DFT results

Compound & Space group & Functional & Incompressibility [GPa] \\
\hline
Fe4 K2 O7 & P-31m, #162 & r2SCAN+U & 126 \\